Calculated properties

According to DFT-r2SCAN, KSbO3 [R-3] has an energy offset between the first and second valence bands of 0.00 eV.
According to DFT-PBEsol, Sr4Ni3Sb [No. 25] has an enthalpy of formation of -0.2 eV per atom.
At the r²SCAN+rVV10 level, C14H12N4PbS2 [No. 7] shows a K0 of 14 GPa.
According to r²SCAN+rVV10, the interface between Pd (111) and SrVO3 (110) (cubic perovskite structure) has an interfacial work of separation of 1.31 J m-2, a work of adhesion Wad (at most 2γ_metal) of 1.31 J m-2, a contact angle θ of 108 ° and an interface spacing of 1.81 Å.
According to DFT-HSE06, a random alloy of Pt0.762W0.238Se2 [P-3m1] has a calculated E_gap of 0.6 eV.
According to DFT-HSE06, the (100) face of pyrite-type ZnO2 (outermost layer O, subsurface Zn, from the bulk band edges) has an E_vac − E_CBM of 2.0 eV.
At the r²SCAN shifted to the HSE06 gap level, Rb6Cu2O5 [No. 8] shows a calculated absorption onset relative to the band gap of 0.00 eV, a direct absorption onset at α = 10 μm⁻¹ of 2.80 eV, a direct absorption coefficient at 589 nm of 0.00 per μm and a maximum theoretical PV efficiency for a 0.5-micrometer-thick absorber (direct absorption only) of 7.6 %.
At the r²SCAN+rVV10 level, In2O3 (100)/PbTe (100) shows a shortest film–substrate distance of 2.26 Å.
At the DFT-r2SCAN level, Ba2WMoO8 [No. 82] shows a mean phonon frequency ⟨ω⟩ for Ba atoms of 100 cm^-1, a mean phonon frequency ⟨ω⟩ for W atoms of 191 cm^-1, a mean phonon frequency ⟨ω⟩ for Mo atoms of 288 cm^-1 and a mean phonon frequency ⟨ω⟩ for O atoms of 427 cm^-1.
At the r²SCAN+rVV10 level, HgAsP [R3m] shows an average volume per atom of 25 Å^3/atom.
According to r²SCAN+U+rVV10, Mn7Sb10O18Br8 [No. 2] has an effective electron mass along a direction 4° from [010] of 0.78 m₀, an electron eff. mass (14° off the (100) normal) of 5.7 m₀ and an electron mass 6° off the ab-plane normal of 30 m₀.
At the DFT-r2SCAN level, LaCoSb [No. 63] shows an enthalpy of formation of -0.7 eV per atom.
According to r²SCAN+U, RbMnCl3·2H2O [No. 2] has a separation of the two highest valence bands in the VBM spin channel of 0.13 eV.
According to rVV10, a two-dimensional structure of TiTe [No. 129] (thickness of 2 layers) has an energy of cleavage of 0.6 J m-2.
At the DFT-HSE06 level, Nd3O3(PO4) [No. 12] (remark: 4f levels left out) shows a calculated E_gap of 5.6 eV.
At the DFT-r2SCAN level, SrAgZn [No. 187] shows an electronic density of states at the Fermi level N(EF) of 0.57 per eV per atom.
According to r²SCAN+rVV10, C5H13KN2O9P2 [No. 2] has a stiffness matrix element C45 of 1.4 GPa, a stiffness matrix element C46 of -1.7 GPa and a stiffness matrix element C56 of -5.0 GPa.
At the r²SCAN+U+rVV10 level, Pb2MnI6 [No. 162] shows a shortest Mn–I distance of 2.95 Å and a shortest Pb–I distance of 3.22 Å.
At the r²SCAN+SOC level, n-type conduction in Ba3Ga2N4 [No. 52] shows a S at carrier concentration 1e+18 cm⁻³ and T = 300 K of -384 μV K⁻¹, a S at carrier concentration 1e+19 cm⁻³ and T = 300 K of -196 μV K⁻¹ and a S at carrier concentration 1e+20 cm⁻³ and T = 300 K of -62 μV K⁻¹.
According to DFT-HSE06, Mo_Zr (next to 4 Sc and 8 Zr) in Sc4Zr5 [No. 139] (1 of 15 replaced) has a DOS within ~0.4 eV of EF of 1.049 states/eV per atom.
According to DFT-PBEsol, Mg2ScCu [No. 139] (remark: without LO-TO splitting) has a maximum zone-center phonon frequency (no LO-TO splitting) of 263 cm^-1.
At the DFT-r2SCAN level, Sc8Ru2In [No. 44] shows a spectral reflectance R(λ) at 450 nm of 50 %, a spectral reflectance R(λ) at 550 nm of 51 %, a spectral reflectance R(λ) at 633 nm of 52 % and a spectral reflectance R(λ) at 650 nm of 52 %.
At the DFT-HSE06 level, the (100) face of SrSeO3 [No. 62] (12.5 Å slab) shows an E_vac − E_CBM of 1.3 eV.
According to DFT-r2SCAN, BaTa2As2O11 [No. 166] ((11-20)-plane biaxial strain: -2.4%) has a cell length a of 5.381 Å, a lattice parameter c of 28.26 Å, a density of 5.689 g/cm^3, a nearest-neighbor distance averaged over all atoms of 1.808 Å, a longest O–X distance (X = first-shell neighbor) of 1.885 Å and a strain component in the direction normal to (11-20) of 1.599 %.